Calculated properties

formula & symmetry & system & theory & remark & highest zone-center phonon frequency [cm-1] \\
\hline
MgNi₂Al & P4/mmm & +2.25% uniaxial deformation along [110], cell otherwise fixed & r2SCAN & without LO-TO splitting & 324 \\
NaMg(SO₄)F·2H₂O & P2₁/m & - & r2SCAN & without LO-TO splitting & 3603 \\
V3GeN & Cmcm & - & r2SCAN & has imaginary modes; without LO-TO splitting & 667 \\
Ag₃Ga & Pm-3m & - & PBEsol & without LO-TO splitting & 171 \\
paraelectric BaAl₂O₄ & - & +1.5% uniaxial strain parallel to [1-100] & PBEsol & without LO-TO splitting & 960 \\
CaSiF6 & R-3 & - & r2SCAN & without LO-TO splitting & 714 \\
monoclinic Ta₆S & - & - & r2SCAN & without LO-TO splitting & 393 \\
Y₂PtGe & Amm2 & - & PET-OMat-S (machine-learned potential) & without LO-TO splitting & 191 \\